We ran r²SCAN on Sc<sub>3</sub>Fe<sub>7</sub>B<sub>2</sub> in R-3m and found that its net moment per formula unit is 12.63 μB. We ran r2SCAN+rVV10 on afwillite (Ca<sub>3</sub>Si<sub>2</sub>O<sub>6</sub>(OH)<sub>2</sub>·2H<sub>2</sub>O) and found that its M<sub>tot</sub> per f.u. is 0.00 μB. When VFe<sub>3</sub>B<sub>4</sub> in Pmm2 is calculated with r²SCAN, the total magnetic moment is 6.26 μB/formula unit. When Mg2CrPd9 in P4/mmm is calculated with r²SCAN, the net magnetic moment is 0.00 μB/formula unit. When Sr2MnPtO6 in P4/mmm is calculated with PW91 (remark: another spin order may be lower), the total magnetic moment is 3.16 μB per formula unit. We ran r²SCAN on Co<sub>13</sub>Ni<sub>3</sub> in Amm2 and found that its net magnetic moment is 25.40 μB per formula unit. When ZrB<sub>3</sub> in P-6m2 is calculated with r²SCAN, the magnetic moment per formula unit is 0.00 μB. We ran r2SCAN+rVV10 on NiPtP<sub>4</sub> in P2<sub>1</sub>/c and found that its total spin moment is 0.00 μB/formula unit. When CsPuCO<sub>5</sub> in P6<sub>3</sub>/mmc is calculated with HISS (remark: other calculations of this phase find no net moment), the magnetic moment is 3.00 μB/formula unit. We ran r²SCAN on ZrPtSn in Pnma and found that its net magnetic moment is 0.00 μB/formula unit. We ran r2SCAN+rVV10 on MoS<sub>2</sub> in R-3m and found that its magnetic moment is 0.00 μB/formula unit. When ZrNbCr in Imma is calculated with r²SCAN, the net magnetic moment is 0.00 μB per formula unit. We ran MS-PBEl on Y<sub>3</sub>Fe<sub>2</sub>Co<sub>6</sub>Ni in R-3m and found that its magnetic moment is 12.72 μB per formula unit. When Pb<sub>2</sub>MnMoO<sub>6</sub> in I4/m is calculated with vdW-DF-cx (remark: another spin order may be lower), the magnetic moment is 3.36 μB/formula unit. When Sr<sub>3</sub>NbO<sub>6</sub> in P2<sub>1</sub>/c is calculated with r2SCANh (remark: the magnetic order is undecided), the magnetic moment per formula unit is 1.0 μB. We ran HSE03 on Mn<sub>2</sub>ZnS<sub>3</sub> in C2/c (remark: not the ground state) and found that its total spin moment is 10.00 μB per formula unit.